Ho2Ni12As7 (No. 174) was studied in r²SCAN, where its states at the Fermi level per eV per atom of its element (Ho 5d) equals 0.47, its states at the Fermi level per eV per atom of its element (Ni 3d) equals 0.60, its states at the Fermi level per eV per atom of its element (As 4s) equals 0.023 and its states at the Fermi level per eV per atom of its element (As 4p) equals 0.29.
Sc2Ni3Si (No. 166) was studied in r²SCAN, where its mean Bader charge (Sc) equals 1.51 e, its mean Bader charge (Ni) equals -0.85 e and its mean Bader charge (Si) equals -0.47 e.
MnBiNO (No. 129) (at 12 gigapascals) was studied in HSE, where its largest spin moment on one atom equals 3.288 μB.
FrCeZnSe3 (Cmcm) was studied in r2SCAN+rVV10, where its mean electron effective mass equals 13.00 electron masses.
Within r2SCAN+U shifted to the HSE06 gap, Fe2Mo3O8 (No. 36) is found to have a calculated onset above band gap of 0.04 eV, an onset of direct absorption at 10 per μm of 2.93 eV, a direct absorption at 589 nm of 3.9 per μm and an efficiency of an ideal solar cell 0.5 μm thick by direct absorption of 21.1 %.
In4NAs3 (No. 25) was studied in rMS-RPBEl, where its volume equals 25.3 Å³ per atom.
Sr3IrAu (C2/m) was studied in r²SCAN, where its states at Fermi level with spin-orbit coupling equals 0.66 per eV per atom.
Within r²SCAN, Cu9Ga2Al (No. 123) is found to have a states at the Fermi level of 0.29 per eV per atom.